Calculated properties

Task: estimate the DFT (PBEsol) result for ZrNbCN (112̄0) (#160) (4.8 Å film).
Answer: work function φ 3.58 eV

Q: What does r2SCAN meta-GGA give for the (111) surface of ThRhBC (P4/nmm)?
A: The work function φ is 3.41 eV.

Task: estimate the DFT (PBE) result for AuGaAl (110) (#216) (6.5 Å film).
Answer: work function φ 4.45 eV

Task: estimate the r2SCAN meta-GGA result for BaAcPd₂P₂ (001) (#4).
Answer: work function φ 3.05 eV

Task: estimate the DFT-LDA result for monoclinic cobalt monogermanide (100) (#12) (5.8 Å film).
Answer: work function φ 4.27 eV

Q: What does r2SCAN meta-GGA give for the (10-10) surface of HfIrSn (P-62m)?
A: The work function φ is 4.13 eV.

Q: What does r2SCAN meta-GGA give for V₂Al (110) (#139)?
A: The work function φ is 4.53 eV.

Q: What does r2SCAN+rVV10 give for RhSn (110) (#221)?
A: The work function φ is 4.59 eV.

Task: estimate the DFT (PBE) result for La₃Tl₅ (110) (#63).
Answer: work function φ 3.38 eV

Task: estimate the r2SCAN+rVV10 result for SrIr₃B (100) (#221).
Answer: work function φ 2.73 eV

Task: estimate the r2SCAN meta-GGA result for epsilon-FeSi-type nickel monosilicide (001) (8.9 Å film).
Answer: work function φ 4.80 eV
When NiSi (Pnma) is measured, the work function is 4.82 eV.

Q: What does AM05 give for a film with its surfaces parallel to the (001) planes of nickel hydride (about 7 Å thick)?
A: The work function φ is 4.85 eV.